Calculated properties

- La6Se5S (C2/m): r2SCAN+rVV10 plasma frequency ωp 4.18 eV, root-mean-square Fermi velocity 5.47 ×10⁵ m/s, resistivity–mean free path product (ρλ) 16.4 ×10⁻¹⁶ Ω m², minimum plasma energy ħω_p 3.82 eV, maximum Drude plasma frequency 4.41 eV, ρλ product along the best axis 15.0 ×10⁻¹⁶ Ω m²
- boron carbide (B13C2), temp. 300 K: r²SCAN 100 × F_cubic/F_harmonic at classical thermal displacements 14, four-phonon share of heat-carrying phonon scattering in per cent 1, 100 × κC/(κP + κC) 0.00
- CdZn2S3 (I-4m2, #119): GGA-PBEsol calculated bandgap 1.56 eV
- Ca3La3Au4 (Amm2, #38): r²SCAN bulk modulus B0 52 GPa
- Ni8Si2Sb (C2/m, #12): r²SCAN Ni–Si nearest-neighbor distance 2.25 Å, Ni–Sb nearest-neighbor distance 2.43 Å
- TmAu2 (I4/mmm, #139): r²SCAN ε″ (interband, 3 eV) 10, ε″ (interband, 5 eV) 8.5
- VMo4Ir5 (P4/mmm, #123): r²SCAN formation energy -0.36 eV atom⁻¹
- Ca2MgN2 (P21/c), at 600 K: r²SCAN lattice contribution to the thermal conductivity 3.6 W/m-K, lattice thermal conductivity κ_pure of isotopically pure material 3.6 W/m-K, κ_lat (grain size 100 nm) 2.9 W/m-K, lattice thermal diffusivity 1.4 mm²/s, constant-volume volumetric heat capacity ρc_v 2.51 MJ/(m³ K), heat-capacity-weighted anharmonic phonon linewidth as a percentage of frequency 5.6
- Mg3Rh3Zn2B (P-62m, #189): r²SCAN plasma frequency ωp 3.91 eV, root-mean-square Fermi velocity 5.84 ×10⁵ m/s, resistivity–mean free path product (ρλ) 20.4 ×10⁻¹⁶ Ω m², minimum plasma energy ħω_p 3.83 eV, maximum Drude plasma frequency 4.05 eV, ρλ product along the best axis 18.3 ×10⁻¹⁶ Ω m²
- Ni3Pt (C2/m, #12): r²SCAN DOS at the Fermi level 0.75 per eV per atom
- ZnIn2Te3S (P1, #1): r2SCAN+rVV10 elastic tensor component C11 47.9 GPa, elastic tensor component C12 28.5 GPa, elastic tensor component C13 25.8 GPa, elastic tensor component C22 49.3 GPa, elastic tensor component C23 25.8 GPa, elastic tensor component C33 47.3 GPa
- ScOsSi (Pnma, #62): r²SCAN bulk modulus B0 180 GPa
- amorphous 8.3Nb2O5–2.8Ta2O5–88.9TeO2 (mol%): r²SCAN (remark: a learned potential made the glass) static relative permittivity εr 24.754
- CaZn (Cmcm, #63): PET-OMat-S (machine-learned potential) average volume per atom 26.6 Å³ per atom
- Rh5Ga6 (Immm): r²SCAN hyperbolic bandwidth 0.00 eV, average interband ε₂ between 800 and 2500 nm 26
- Ba2BiTaO6 (R-3), at 6 GPa: revTPSS energy at which optical absorption first reaches 10 per micrometre 3.238 eV, spectral reflectance at 589 nm 18.97 %, RI at 589 nm 2.543, k at 589 nm 0.000, RI at 193 nm 1.948, k at 193 nm 1.464
- YFe2SiC (Cmcm, #63): r²SCAN EFG Vzz (C) -2.30 ×10²¹ V/m², ηQ(C) 0.33
- ordered Na2Se0.5S0.5 (I4_1/amd, #141): r2SCAN+rVV10 formation energy -1.26 eV atom⁻¹
- SrZn2Ti2O7 (Imm2): r²SCAN EFG Vzz (Sr) 3.59 ×10²¹ V/m², ηQ(Sr) 0.21, magnitude of the Sr quadrupole coupling constant 26.5 MHz, highest NQR transition frequency for Sr 4.40 MHz, EFG Vzz (Zn) -4.46 ×10²¹ V/m², ηQ(Zn) 0.84
- In2Te5(I) (Cc, #9), In 3d core-level photoemission, reference: indium, in space group 139: r²SCAN binding energy relative to the valence band maximum 444.28 eV, XPS chemical shift 0.38 eV, initial-state BE shift -0.16 eV, BE shift due to core-hole screening 0.55 eV
- Ti2CrNi (P4/mmm, #123): r²SCAN calculated bandgap 0.00 eV
- Ba3Pd4Sn2 (C2/m, #12): r²SCAN plasma frequency ωp 2.62 eV, root-mean-square Fermi velocity 3.68 ×10⁵ m/s, resistivity–mean free path product (ρλ) 28.5 ×10⁻¹⁶ Ω m², minimum plasma energy ħω_p 1.74 eV, maximum Drude plasma frequency 3.24 eV, ρλ product along the best axis 19.1 ×10⁻¹⁶ Ω m²
- B2 W0.5Mo0.5: G0W0 from r2SCAN G0W0 electron lifetime at 2 eV 15.0 fs, inelastic mean free path of electrons at 2 eV from one-shot GW 8.9 nm, inelastic mean free path of electrons at 5 eV from one-shot GW 1.8 nm, G0W0 quasiparticle lifetime of holes 2 eV below the Fermi level 16.3 fs, hot-hole inelastic mean free path λh at 2 eV from one-shot GW 8.8 nm
- PtSnS (P2_13, #198), Sn-119 Mossbauer data: r²SCAN Sn Mössbauer shift δ (w.r.t. CaSnO3 or SnO2) 1.93 mm/s, nuclear quadrupole splitting of Sn -1.89 mm/s, EFG Vzz (Sn) 22.8 ×10²¹ V/m², ηQ(Sn) 0.00